Computed values

When the (11-21) surface of TmMgGa (P-62m) (ending in 2 Ga over 2 Tm) is calculated with DFT-r2SCAN, the workfunction is 4.04 eV.
We ran DFT-r2SCAN on tetragonal V3WMn2 (P4/mmm, #123) and found that its worst-axis ρ0λ is 108 ×10⁻¹⁶ Ω m².